DFT results

crystal & symmetry & functional & result \\
\hline
GaMoTe2S & R3m & r2SCAN+rVV10 & unit cell volume (hexagonal axes) 727.2 Å³; number of atoms in the cell 30 \\
W2Tc5Ge2 & I4/mmm & DFT (r2SCAN) & unit cell volume (18 atoms) 260.3 Å³; volume per atom 14.46 Å³ \\
rhombohedral Na3Ag3SbAs & R3m & BLYP & unit cell volume (hexagonal axes) 645.1 Å³; number of atoms in the cell 24 \\
monoclinic GeSb3O6 & P2_1 & DFT (r2SCAN) & unit cell volume 653.2 Å³; number of atoms in the cell 40 \\
tetragonal ZrSb2 & P4/nmm & DFT (PBEsol) & unit cell volume 142.7 Å³; number of atoms in the cell 6 \\
triclinic Ba2Ga2TaNbO10 & P-1 & DFT (r2SCAN) & unit cell volume 228.5 Å³; number of formula units Z 1; volume per atom 14.28 Å³ \\
SrAg4Sn & F-43m & DFT (r2SCAN) & unit cell volume 515.7 Å³; number of formula units Z 4 \\
rhombohedral LiAgH2 & R-3m & DFT (PBEsol) & unit cell volume (hexagonal axes, Z = 3) 109.0 Å³ \\
orthorhombic CaYCo2O6 & Imm2 & DFT (r2SCAN) & unit cell volume 202.4 Å³; number of formula units Z 2; volume per atom 10.12 Å³ \\
tetragonal MnFe4SiB2 & I4/mcm & DFT (r2SCAN) & unit cell volume (32 atoms) 315.8 Å³ \\
cubic CaLaCdCu & F-43m & vdW-DF-C09 & unit cell volume (16 atoms) 390.0 Å³; volume per atom 24.37 Å³ \\
monoclinic SrZn15S16 & Pm & r2SCANh & unit cell volume (Z = 1) 651.5 Å³ \\
Lu2ScSn3O6 & C2/m & MACE-MPA-0 (machine-learned potential) & unit cell volume 389.2 Å³; number of atoms in the cell 24; volume per atom 16.22 Å³ \\
monoclinic YGe & P2_1/m & HSEsol & unit cell volume (Z = 2) 88.10 Å³ \\
cubic PbTiO3 & - & DFT (LDA) & unit cell volume 59.08 Å³; number of formula units Z 1 \\
tetragonal Cs2PdCuCl6 & I4/mmm & HISS & unit cell volume (Z = 2) 528.8 Å³ \\